With derived from displacements and Berry phases for the dielectric response (r²SCAN+U), we obtain for MnWO4 [P2/c] a lowest IR-active phonon frequency of 150 cm^-1.